DFT results

Formula & Space group & Case & Theory & Remark & Largest local magnetic moment (spin contribution) [μB] \\
\hline
HgMnF$_{2}$ & C2/m & (001) in-plane biaxial strain of +3%, no out-of-plane cell relaxation & HSE06 & - & 4.652 \\
MoTaS$_{3}$Se & P1 & chromium dopant on a molybdenum site (CrMo) (next to 3 S and 3 Se), 1 of 4 replaced & HSE06 & - & 2.711 \\
GaVF$_{6}$ & R-3 & - & LDA & doubtful: it relaxed to a cell whose proportions differ from the given one's by over 8% & 1.798 \\